Simulation summary

When La4PtNiPd2 (Pmm2) is calculated with SOGGA, the unit cell volume (Z = 1) is 187.9 Å³.